Simulation summary

Task: estimate the vdW-DF2 result for ZrHf3S8 in #12 (remark: doubtful: it includes the strain energy of another functional's geometry).
Answer: energy per atom referenced to the R-3m atomic arrangement 0.072 meV atom⁻¹